Computed values

Pd4Pt5 [No. 71] / PET-MAD-S 1.6 (machine-learned potential) / unit cell volume (18 atoms) 273.2 Å³
TiTa5Fe6 [Immm] / r2SCAN meta-GGA / volume of the unit cell (Z = 2) 340.1 Å³
Zr3S4Se2 [P3m1] / r²SCAN+D3(BJ) / unit cell volume (9 atoms) 212.9 Å³
BiCuSeTe [No. 26] / PET-OMat-S (machine-learned potential) / volume of the unit cell 229.3 Å³ / number of atoms in the cell 8 / volume per atom 28.66 Å³
Ni2TaW5 [No. 115] / PET-OMat-S (machine-learned potential) / unit-cell volume 121.3 Å³ / number of atoms in the cell 8 / volume per atom 15.16 Å³
Ga2S3TeZn [No. 1] / r2SCAN meta-GGA / unit cell volume (Z = 1) 164.1 Å³
Al5InN6 [P31m] / PET-OMAD-S (machine-learned potential) / cell volume V 134.3 Å³ / number of formula units Z 1 / volume per atom 11.19 Å³
Ce2TcNi3Si4 [P-4m2] / r2SCAN meta-GGA / unit cell volume (Z = 1) 157.7 Å³
clinopyroxene CaZnGe2O6 [C2/c] / r2SCAN meta-GGA / unit cell volume (40 atoms) 479.2 Å³
Cu7Ni2 [No. 71] / r2SCAN meta-GGA / unit cell volume 201.0 Å³ / number of atoms in the cell 18 / volume per atom 11.17 Å³
Hf2S6Zr [No. 71] / GGA-PBEsol / unit cell volume 351.9 Å³ / number of atoms in the cell 18
Ag2AuSc [No. 225] / r2SCAN meta-GGA / unit cell volume 290.3 Å³ / number of atoms in the cell 16
Sc2TeSe2 [R-3m] / HSE06+D3 / unit-cell volume (hexagonal axes) 372.0 Å³ / number of formula units Z 3 / volume per atom 24.80 Å³
C3GeSi4 [No. 215] / BEEF-vdW / volume of the conventional unit cell (Z = 1) 102.8 Å³
Ru3Ti2Y [No. 123] / GGA-PBEsol / cell volume 93.83 Å³ / number of formula units Z 1 / volume per atom 15.64 Å³
Ge5N8Sn [No. 82] / PET-OMat-S (machine-learned potential) / volume of the conventional unit cell 344.2 Å³ / number of atoms in the cell 28
Br2H2Si [No. 36] / r²SCAN+D4 / cell volume 521.0 Å³ / number of atoms in the cell 20 / volume per atom 26.05 Å³
AgGaHgTe3 [No. 8] / HSE06+D3 / unit-cell volume (Z = 2) 368.2 Å³
Al2TeSSe [Cc] / rSCAN / volume of the unit cell (Z = 4) 574.3 Å³ / volume per atom 28.72 Å³
Cs4CuKO2Te [No. 123] / GGA-PBEsol / cell volume 313.9 Å³ / number of formula units Z 1
CoNiSi2 [Pmm2] / PET-OMat-S (machine-learned potential) / unit cell volume (Z = 1) 45.66 Å³
AsRu4S4Sb3 [No. 1] / r2SCAN meta-GGA / unit cell volume 216.5 Å³ / number of formula units Z 1
InNi9Sn2 [No. 123] / MS-PBEl (remark: doubtful) / cell volume V (12 atoms) 150.7 Å³ / volume per atom 12.56 Å³
Ba3O9Sn2Zr [No. 65] / GGA-PBEsol / unit cell volume (30 atoms) 426.8 Å³